First-principles data

beryllium sulphate [I-4]; r2SCAN+rVV10; unit cell volume: 135.1 Å³; number of atoms in the cell: 12
Ca-Au-Ga compound CaAu2Ga4 [Pnma]; r2SCAN; unit cell volume (28 atoms): 524.2 Å³; volume per atom: 18.72 Å³
Pb4CdS3Se2 [I4mm]; PBEsol; unit cell volume: 513.0 Å³; number of formula units Z: 2; volume per atom: 25.65 Å³
Sn2BrF3 [P-3m1]; r2SCAN+rVV10; unit cell volume (6 atoms): 127.3 Å³
silver copper titanium telluride (Ag2Cu2TiTe4) [I-42m]; PET-MAD-S 1.6 (machine-learned potential); unit cell volume (18 atoms): 480.8 Å³
Pt5Se4 [P21/c]; MACE-MPA-0 (a learned potential that was trained on PBE), at its own relaxed structure and not DFT's; unit cell volume: 346.5 Å³; number of formula units Z: 2
InSbS4 [I-4]; r2SCAN; unit cell volume (Z = 2): 346.9 Å³; volume per atom: 28.91 Å³
Cu3Sn4Se2I7 [P3m1]; HSE06+D3; unit cell volume: 487.5 Å³; number of formula units Z: 1
strontium tin germanide (SrSnGe) [Pnma]; r2SCAN+rVV10; unit cell volume (Z = 8): 717.4 Å³
CdMgSeTe [P4/mmm]; PBEsol; unit cell volume (4 atoms): 96.02 Å³
LaCN2F [Cmcm]; r2SCAN; unit cell volume: 265.5 Å³; number of formula units Z: 4
vacancy-ordered double perovskite rubidium hexachlorostannate [Fm-3m]; HSE06; unit cell volume (Z = 4): 1100 Å³